a Hf (10-10)/4H SiC (10-10) junction was studied in r2SCAN+rVV10 (remark: this method failed a lab check: work of separation), where its work of separation (WoS) equals 4.37 J m-2.
a CuBSe2 (101)/Si (110) junction, lattice match 2 was studied in r2SCAN+rVV10, where its work of separation (WoS) equals 1.64 J m-2, its shortest nearest-neighbour distance across the interface equals 2.28 Å and its dipole-induced potential shift at the interface equals -0.457 eV.